First-principles data

| Crystal | Theory | Remark | Electron Schottky barrier [eV] | Hole Schottky barrier [eV] |
|---|---|---|---|---|
| NdPt2(110) on potassium niobate (010) | r2SCAN+rVV10 with HSE06 band edges | this method failed a lab check: a barrier's change between two metals on one substrate; 4f levels left out | -0.08 | 3.37 |
| titanium disilicide (111) (Fddd) on magnesium antimonate (100) | r2SCAN+rVV10 with HSE06 band edges | this method failed a lab check: a barrier's change between two metals on one substrate | -0.238 | 3.51 |